Calculated properties

PBE+D4 predicts that ordered Al0.25Ga0.75P [P-43m] has a unit cell volume of 161.6 Å³ and a number of atoms in the cell of 8. GFN1-xTB (tight binding) predicts that Ga4NPAs2 [R3m] has a unit cell volume (hexagonal axes, Z = 3) of 500.6 Å³. SevenNet-l3i5 (machine-learned potential) gives AlW2 [P-3m1] a unit cell volume (3 atoms) of 47.29 Å³ and a volume per atom of 15.76 Å³. r2SCAN+rVV10 predicts that GaScO3 [Pnma] has a unit-cell volume (20 atoms) of 233.2 Å³.